Calculated properties

GGA-PBEsol run on Mn3Pd3AsP2 in P-6 (remark: another spin order may be lower) finished: magnetic moment = 9.74 μB per formula unit
OFR2 run on Fe2CoAlC in P4/mmm (remark: other calculations of this phase find no net moment) finished: net moment = 2.02 μB/formula unit
r2SCAN meta-GGA run on PbY2O4 (lead yttrium oxide) in Fd-3m finished: total magnetic moment = 0.00 μB per formula unit
DFT-LDA run on NbVS3Te in P3m1 finished: magnetic moment = 0.24 μB per formula unit
r2SCAN meta-GGA run on HfGaAl2 intermetallic in P4/mmm finished: magnetic moment = 0.00 μB/formula unit
AM05 run on Bi2MnTe4 in R-3m (remark: in its own antiferromagnetic order) finished: magnetic moment = 0.00 μB per formula unit
r2SCAN+D4 run on 3R-WSe2 in R3m finished: net magnetic moment = 0.00 μB per formula unit
r2SCAN meta-GGA run on Zn2(BO3)Br in R-3c finished: net magnetic moment = 0.00 μB/formula unit
HSEsol run on LiBiO2 in Pmn21 finished: net magnetic moment = 0.00 μB per formula unit
MS-B86bl run on VAlO3 in R-3 (remark: other calculations of this phase find no net moment) finished: magnetic moment = 2.0 μB/formula unit
GGA-PBEsol run on Li3Ir8Ge5 (lithium iridium germanide) in Pm-3m finished: net moment = 0.00 μB/formula unit
r2SCAN meta-GGA run on Rb6CdP (rubidium cadmium phosphide) in P3m1 finished: net moment per formula unit = 0.00 μB
HSE06 hybrid DFT run on NaAuI2 (sodium gold iodide) in R-3m finished: magnetic moment = 0.00 μB per formula unit
LDA+U run on Nb3VO8 (niobium vanadium oxide) in Cmmm (remark: not the ground state) finished: total spin moment = 3.13 μB/formula unit
r2SCAN meta-GGA run on Cr23C6-type Co23B6 finished: magnetic moment per formula unit = 34.58 μB
PBEsol+SOC run on CoAu2CuSn2 intermetallic in Immm (remark: not the ground state) finished: total spin moment = 0.84 μB per formula unit
PBE+D3 run on (S2Cl2)(POCl3) in P1 finished: magnetic moment = 0.00 μB per formula unit
r2SCAN+rVV10 run on Mg2SnS4 (magnesium tin sulfide) in I-42d finished: magnetic moment per formula unit = 0.00 μB
HSE06 hybrid DFT run on perovskite NdMnO3 (remark: 4f moments left out) finished: net moment per formula unit = 0.00 μB
WC run on GdAuIn intermetallic in P-62m (remark: other calculations of this phase find no net moment) finished: magnetic moment per formula unit = 7.13 μB
r2SCAN meta-GGA run on CaN8 (calcium nitride) in I4/mmm finished: total magnetic moment = 0.00 μB/formula unit
GGA-PBE run on CrAgSi (chromium silver silicide) in Pnma (remark: another spin order may be lower) finished: total spin moment per formula unit = 2.97 μB
LAK run on Cu2MnIn in Fm-3m finished: total magnetic moment = 4.10 μB/formula unit
HSE06+D3 run on KInTe2 in I4/mcm finished: magnetic moment = 0.00 μB per formula unit
r2SCAN+rVV10 run on RbNaO (rubidium sodium oxide) in Cmcm finished: total magnetic moment = 0.00 μB per formula unit
r2SCAN meta-GGA run on LiCa2CuSeS2 in R-3m finished: net magnetic moment = 0.00 μB per formula unit
BEEF-vdW run on La2CoCrO6 (lanthanum cobalt chromium oxide) in R-3 finished: net moment = 3.0 μB per formula unit
r2SCAN+rVV10 run on GaMoTe2 (gallium molybdenum telluride) in Cmmm finished: magnetic moment per formula unit = 0.00 μB
r2SCAN meta-GGA run on Zr5B3 (zirconium boride) in P-6m2 finished: magnetic moment = 0.00 μB/formula unit
vdW-DF3-opt2 run on Ga2Se5 (gallium selenide) in C2 finished: net magnetic moment = 0.00 μB per formula unit
GGA-PBE run on LuPt intermetallic in Pm-3m finished: net moment = 0.00 μB/formula unit
r2SCANh run on SrHf4N6 (strontium hafnium nitride) in Cmcm finished: magnetic moment per formula unit = 0.00 μB